Calculated properties

Q: What does DFT-PBEsol give for Ca1 Hf1 Pt2 (P4/mmm)?
A: The average DOS within approximately ±0.2 eV of the Fermi level is 0.529 states/eV per atom, the average Fermi velocity is 5.708 10⁵ m/s, the shear modulus (VRH average) is 42.27 GPa, the Hill Young's modulus EH is 112.2 GPa, the stiffness matrix element C11 is 163.8 GPa and the stiffness matrix element C12 is 97.86 GPa.

Task: estimate the DFT-PBEsol result for Al1 Nb1 Ru2 (P4/mmm) ((100) biaxial strain, ε = -0.5%).
Answer: average DOS within approximately ±0.2 eV of the Fermi level 0.313 states/eV per atom, average Fermi velocity 4.478 10⁵ m/s, E_strained − E_unstrained 1.149 meV/atom and average in-plane stress (tensile positive) -2.227 GPa

Q: What does DFT (LDA) give for the (110) face of In1 Ni1 Sb1 (F-43m) (film 10.9 angstroms in thickness)?
A: The average DOS within approximately ±0.2 eV of the Fermi level is 0.402 states/eV per atom.

Task: estimate the DFT-PBEsol result for the (11-20) surface of CoPd2Ni (R3m) (4.0 Å film).
Answer: average DOS within approximately ±0.2 eV of the Fermi level 1.563 states/eV per atom, spin polarization P close to the Fermi level -78.64 % and highest spin moment of any atom 2.108 μ_B

Q: What does DFT-r2SCAN give for YTaGe (I4/mmm)?
A: The average DOS within approximately ±0.2 eV of the Fermi level is 0.910 states/eV per atom.

Task: estimate the DFT-HSE06 result for Nb3 Ti2 (R-3m).
Answer: average DOS within approximately ±0.2 eV of the Fermi level 1.112 states/eV per atom

Task: estimate the DFT-r2SCAN result for In1 Ni3 (P6_3/mmc) (AFM, alternating (0001) planes).
Answer: average DOS within approximately ±0.2 eV of the Fermi level 0.834 states/eV per atom, spin polarization P close to the Fermi level -60.77 % and highest spin moment of any atom 0.338 μ_B

Task: estimate the WC result for the (110) face of Al1 Cu1 Ni2 (Pmmm) (film 6.2 angstroms in thickness).
Answer: average DOS within approximately ±0.2 eV of the Fermi level 0.421 states/eV per atom

Q: What does SCAN give for Mg7Sn (Fm-3m) (+3% biaxial strain in the (001) plane)?
A: The average DOS within approximately ±0.2 eV of the Fermi level is 0.396 states/eV per atom.

Task: estimate the DFT-HSE06 result for Ag2CuAl3 (P4/mmm) (on the lattice of Rh2CuAl3).
Answer: average DOS within approximately ±0.2 eV of the Fermi level 0.236 states/eV per atom

Q: What does DFT-HSE06 give for the (001) surface of Mg2YGa4 (C2/c) (8.6 Å film)?
A: The average DOS within approximately ±0.2 eV of the Fermi level is 0.453 states/eV per atom.

Q: What does DFT-PBEsol give for In2 Ni3 W1 (P4/mmm)?
A: The average DOS within approximately ±0.2 eV of the Fermi level is 0.678 states/eV per atom, the shear modulus (VRH average) is 58.36 GPa, the Hill Young's modulus EH is 157.4 GPa, the stiffness matrix element C11 is 226.5 GPa, the stiffness matrix element C12 is 145.9 GPa and the stiffness matrix element C13 is 152.4 GPa.